{"formula": "magnesium sulfide (MgS)", "sg": "P63mc, hexagonal", "xc": "HSE06", "theoretical bandgap [eV]": 4.5}
{"formula": "ordered ZrGe0.75Si0.25", "sg": "Pm, monoclinic", "xc": "r2SCAN", "theoretical bandgap [eV]": 0.0}